First-principles data

r2SCAN run on Ba2Pd3CuSn4 [P-4m2] finished: imaginary part of the dielectric constant due to interband transitions at 3 eV = 5.8, imaginary part of the dielectric constant due to interband transitions at 5 eV = 6.3
r2SCAN run on YNiBC [P4/nmm] finished: imaginary part of the dielectric constant due to interband transitions at 0.5 eV = 7.5, imaginary part of the dielectric constant due to interband transitions at 0.75 eV = 18, imaginary part of the dielectric constant due to interband transitions at 1 eV = 20, imaginary part of the dielectric constant due to interband transitions at 1.25 eV = 23, imaginary part of the dielectric constant due to interband transitions at 1.5 eV = 21, imaginary part of the dielectric constant due to interband transitions at 2 eV = 18